Calculated properties

We ran r²SCAN+rVV10 on amorphous germanium tellurium oxide (Ge/(Ge+Te) = 0.22) (remark: a learned potential made the glass) and found that its constant-volume specific heat (harmonic approximation, 500 K) is 0.454 J/(g K) and its constant-volume specific heat (harmonic approximation, 600 K) is 0.468 J/(g K).

When a-Si$_{0.51}$Ta$_{0.31}$Hf$_{0.18}$O$_x$ is calculated with r²SCAN+rVV10 (remark: a learned potential made the glass), the constant-volume specific heat (harmonic approximation, 500 K) is 0.477 J/(g K) and the constant-volume specific heat (harmonic approximation, 600 K) is 0.501 J/(g K).

We ran r²SCAN+rVV10 on amorphous silicon calcium aluminum oxynitride (Si$_{0.58}$Ca$_{0.37}$Al$_{0.05}$O$_{0.737}$N$_{0.579}$) (remark: a learned potential made the glass) and found that its constant-volume specific heat (harmonic approximation, 500 K) is 0.906 J/(g K) and its constant-volume specific heat (harmonic approximation, 600 K) is 0.956 J/(g K).

When amorphous indium tin zinc oxide (Sn/(In+Sn+Zn) = 0.25, Zn/(In+Sn+Zn) = 0.21) is calculated with r²SCAN+rVV10 (remark: a learned potential made the glass), the constant-volume specific heat (harmonic approximation, 100 K) is 0.171 J/(g K), the constant-volume specific heat (harmonic approximation, 150 K) is 0.249 J/(g K), the constant-volume specific heat (harmonic approximation, 200 K) is 0.308 J/(g K), the constant-volume specific heat (harmonic approximation, 250 K) is 0.350 J/(g K), the constant-volume specific heat (harmonic approximation, 300 K) is 0.381 J/(g K) and the constant-volume specific heat (harmonic approximation, 400 K) is 0.419 J/(g K).

We ran r²SCAN+rVV10 on a-Al$_{0.65}$La$_{0.25}$Sr$_{0.1}$O$_x$ (remark: a learned potential made the glass) and found that its constant-volume specific heat (harmonic approximation, 100 K) is 0.206 J/(g K), its constant-volume specific heat (harmonic approximation, 150 K) is 0.310 J/(g K), its constant-volume specific heat (harmonic approximation, 200 K) is 0.396 J/(g K), its constant-volume specific heat (harmonic approximation, 250 K) is 0.463 J/(g K), its constant-volume specific heat (harmonic approximation, 300 K) is 0.515 J/(g K) and its constant-volume specific heat (harmonic approximation, 400 K) is 0.585 J/(g K).

We ran r2SCAN on amorphous Fe–B–P–C alloy (70 at.% Fe, 6 at.% B, 17 at.% P and 7 at.% C) (remark: a learned potential made the glass) and found that its constant-volume specific heat (harmonic approximation, 100 K) is 0.246 J/(g K), its constant-volume specific heat (harmonic approximation, 150 K) is 0.346 J/(g K), its constant-volume specific heat (harmonic approximation, 200 K) is 0.407 J/(g K), its constant-volume specific heat (harmonic approximation, 250 K) is 0.445 J/(g K), its constant-volume specific heat (harmonic approximation, 300 K) is 0.470 J/(g K) and its constant-volume specific heat (harmonic approximation, 400 K) is 0.499 J/(g K).

We ran r²SCAN+rVV10 on amorphous La61Al29Ba10 oxynitride with 31% N (remark: a learned potential made the glass) and found that its constant-volume specific heat (harmonic approximation, 500 K) is 0.409 J/(g K) and its constant-volume specific heat (harmonic approximation, 600 K) is 0.420 J/(g K).